[PBEsol+DMFT at 600 K, paramagnetic] tetragonal palladium oxide: correlation-induced mass enhancement calculated with DMFT = 1.18, coefficient of the T-linear electronic heat capacity per formula unit in DMFT = 1.3 mJ/(mol K²), DMFT instantaneous local magnetic moment = 0.869 Bohr magnetons, long-time local moment from DMFT = 0.06 Bohr magnetons, calculated paramagnetic-phase band gap from dynamical mean-field theory = 0.0 eV; vs experimental value: band gap = 1.0 eV
[r²SCAN+DMFT at 600 K, paramagnetic] orthorhombic Ti4GaN2 (space group Cmcm): correlation-induced mass enhancement calculated with DMFT = 1.18, coefficient of the T-linear electronic heat capacity per formula unit in DMFT = 8.3 mJ/(mol K²), DMFT instantaneous local magnetic moment = 1.515 Bohr magnetons, long-time local moment from DMFT = 0.09 Bohr magnetons, calculated paramagnetic-phase band gap from dynamical mean-field theory = 0.0 eV
[PBEsol+DMFT at 600 K, paramagnetic] Ba2V2O5 (space group P4/mmm): correlation-induced mass enhancement calculated with DMFT = 3.53, coefficient of the T-linear electronic heat capacity per formula unit in DMFT = 47.3 mJ/(mol K²), largest instantaneous local magnetic moment along one axis from DMFT = 2.04 Bohr magnetons, largest long-lived local moment along one axis in paramagnetic DMFT = 1.52 Bohr magnetons, calculated paramagnetic-phase band gap from dynamical mean-field theory = 0.0 eV